Computed values

Ca3SbN (Pm-3m) by DFT (r2SCAN) -> unit cell volume 113.8 Å³, number of formula units Z 1
Mo3 Se4 Zn1 (#1) by r²SCANh -> cell volume (Z = 2) 321.0 Å³, volume per atom 20.06 Å³
Ac2 Fe4 O11 Sr2 (#123) by DFT (r2SCAN) -> volume of the unit cell (Z = 1) 246.2 Å³, volume per atom 12.96 Å³
Ir1 Ta1 (#221) by vdW-DF3-opt1 -> cell volume V (2 atoms) 32.41 Å³
Y1 Zn1 (#63) by DFT (r2SCAN) -> conventional cell volume 187.5 Å³, number of atoms in the cell 8
Al1 Ir1 Rh1 Zn1 (#215) by DFT (r2SCAN) -> unit cell volume 213.2 Å³, number of formula units Z 4
ZrMoO4 (P-421m) by DFT (r2SCAN) -> unit-cell volume (24 atoms) 287.0 Å³
Ag1 Ba2 Cu1 (#11) by DFT-PBEsol -> conventional cell volume 259.9 Å³, number of atoms in the cell 8, volume per atom 32.49 Å³